Computed values

Task: estimate the r²SCAN+rVV10 result for MgIn2Te4 (space group R-3m).
Answer: unit cell volume (hexagonal axes) 712.7 Å³ and number of formula units Z 3